Computed values

vdW-DF-cx run on AlBaInO₄ (No. 107) finished: theoretical band gap = 0.86 eV
r2SCAN run on As₃Cu₄La (No. 123) finished: shear modulus = 31.9 GPa, Young's modulus = 86.2 GPa, Poisson ratio = 0.35, density = 7.36 g/cm³, hydrostatic bulk modulus = 96.4 GPa, universal anisotropy index = 0.88
r2SCAN+rVV10 with HSE06 band edges run on hexagonal Ti₃SiC₂ (0001)/tetragonal AlInP₂ (112) [zincblende (110)] (remark: this method failed a lab check: a barrier's change between two metals on one substrate) finished: electron barrier = 0.82 eV, hole barrier = 1.37 eV
HSE06 run on C₁₂H₁₄CaN₈ (No. 14) finished: theoretical least direct gap = 5.27 eV, theoretical band gap with spin-orbit coupling = 5.21 eV
r2SCAN run on Ga2O(PO4) (P-1) finished: bulk modulus = 108 GPa
PBEsol run on CoCu₄Ni (No. 156), (112̄0) surface, 5.0 Å film finished: work function = 4.54 eV
r2SCAN+rVV10 run on trigonal SiO₂ (011̄1) on top of tetragonal CuAlTe₂ (110) finished: shortest distance across = 1.72 Å
r2SCAN with HSE06 band edges run on wurtz-stannite CdCu₂S₄Si, Cd_{Cu}, in the growth that favours it most (remark: further charges may be stable) finished: formation energy with Fermi level at valence band top (charge +1) = -0.42 eV, formation energy with Fermi level at valence band top (charge 0) = 1.88 eV, formation energy with Fermi level at valence band top (charge -1) = 4.34 eV
r2SCAN with spin–orbit coupling run on CaO₇Si₂Ti (No. 5), hole transport finished: Seebeck coefficient at 900 K (doping 1e+18 per cm³) = 814 μV/K, Seebeck coefficient at 900 K (doping 1e+19 per cm³) = 616 μV/K, Seebeck coefficient at 900 K (doping 1e+20 per cm³) = 418 μV/K, Seebeck coefficient at 900 K (doping 1e+21 per cm³) = 224 μV/K
r2SCAN+rVV10 run on BiAlSe (P21/m), at 300 K finished: median speed (heat carriers along the best direction) = 1.4 km/s, median lifetime (heat carriers along the best direction) = 15 ps
r2SCAN run on Ba₃F₁₂Sc₂ (No. 127) finished: electron Frohlich coupling = 15.4, hole Frohlich coupling = 12.0, mean longitudinal polar phonon = 44 meV
r2SCAN run on BaO₃Zn₂ (No. 36) finished: net magnetic moment = 0.00 μB per atom
r2SCAN run on CNGS (CNGS) finished: mean phonon frequency (Ca) = 188 cm-1, mean phonon frequency (Ga) = 247 cm-1, mean phonon frequency (Nb) = 249 cm-1, mean phonon frequency (Si) = 586 cm-1, mean phonon frequency (O) = 474 cm-1
r2SCAN+rVV10 run on C₅H₁₀CuO₆ (No. 4) finished: shear modulus = 12.0 GPa, Young's modulus = 31.3 GPa, Poisson ratio = 0.30, density = 2.12 g/cm³, hydrostatic bulk modulus = 24.4 GPa, universal anisotropy index = 1.1
r2SCAN run on V4CAs2N (P-3m1) finished: interband ε2 (0.5 eV) = 79, interband ε2 (0.75 eV) = 48, interband ε2 (1 eV) = 44, interband ε2 (1.25 eV) = 40, interband ε2 (1.5 eV) = 32, interband ε2 (2 eV) = 21
r2SCAN+U run on FePO4·H2O (C2/c), at 600 K finished: median free path (heat carriers) = 8.2 nm, median speed (heat carriers) = 3.3 km/s, median lifetime (heat carriers) = 2.4 ps
r2SCAN run on BCoMn (No. 62) finished: theoretical band gap = 0.00 eV
r2SCAN run on Li₂NbSe₄Ta (No. 187) finished: nearest neighbours (Nb–Se) = 2.62 Å, nearest neighbours (Ta–Se) = 2.62 Å, nearest neighbours (Li–Se) = 2.67 Å
r2SCAN+rVV10 run on Rb6AuBr5 (C2/m) finished: energy above hull = 23 meV/atom, cohesive energy = 3.02 eV/atom, density = 3.82 g/cm³, formation energy with spin-orbit coupling = -1.660 eV/atom
r2SCAN run on Ca2BN2F (Pnma), at 600 K finished: median free path (heat carriers) = 5.1 nm, median speed (heat carriers) = 3.1 km/s, median lifetime (heat carriers) = 1.5 ps
r2SCAN+rVV10 with HSE06 band edges run on cubic ZnTe (110)/cubic InAs (110) heterostructure finished: valence offset (film less substrate) = -0.145 eV, conduction offset (film less substrate) = 1.60 eV
r2SCAN run on RuTi₆Zn₅ (No. 65) finished: formation energy = -0.32 eV per atom
Boltzmann equation in r2SCAN+U run on FeO₆Sr₂U (No. 14) (remark: without scattering by spins) finished: ratio of the best direction's lattice thermal conductivity to the worst's at 300 K by the Boltzmann equation in r2SCAN+U = 1.10, lattice thermal conductivity in its worst direction at 300 K by the Boltzmann equation in r2SCAN+U = 3.19 W/(m K), mean lattice thermal conductivity in r2SCAN+U at 300 K = 3.32 W/(m K)
r2SCAN+rVV10 run on AlPS4 (P-1) finished: distance to the next valence band = 0.06 eV
r2SCAN run on AgHg₂InSe₄ (No. 121) finished: bulk modulus = 50 GPa
r2SCAN run on As₄CaPd₆ (No. 187) finished: density = 8.74 g/cm³, energy above competing phases = 31 meV/atom, cohesive energy = 4.03 eV/atom, states at Fermi level = 0.53 per eV per atom
r2SCAN run on Al₂As₃Ga₂Sb (No. 42) finished: lowest optical phonon at the zone centre (negative if imaginary) = 82.79 cm⁻¹, mean lattice thermal conductivity at 300 K = 29.65 W/(m K), mean lattice thermal conductivity at 300 K with a single isotope of each element = 30.18 W/(m K)
PET-OMat-S (machine-learned potential) run on In₃Se₄ (No. 166), Sb_{In} (6-fold site), 1 in 12 (remark: doubtful: it includes the strain energy of another functional's geometry) finished: substitution energy = 0.75 eV
HSE06 run on HfZn (No. 129) finished: formation energy = -0.14 eV per atom
r2SCAN run on Ca₂Ga₂O₅ (No. 46), at 300 K finished: median free path (heat carriers) = 33 nm, median speed (heat carriers) = 3.7 km/s, median lifetime (heat carriers) = 6.8 ps
HSE06 run on K₂O₈P₂U (No. 147) finished: theoretical least direct gap = 3.56 eV
r2SCAN+U run on BiFe₂O₆Y (No. 146) finished: elastic constant (C15) = -1.0 GPa